Calculated properties

We ran r2SCAN meta-GGA on Ti5MnRu4 (P4/mmm) and found that its resistivity times mean free path along worst axis is 26.9 ×10⁻¹⁶ Ω m² and its spin polarisation of current is 0.0 %.
When Au3InAl (#11) is calculated with r2SCAN meta-GGA, the resistivity times mean free path along worst axis is 14.3 ×10⁻¹⁶ Ω m².
We ran r2SCAN meta-GGA on NiRuS4 (#14) and found that its elastic constant (C46) is -2.4 GPa.
When In2Al2N3Sb (Pm) is calculated with DFT-LDA, the volume is 16 Å³/atom.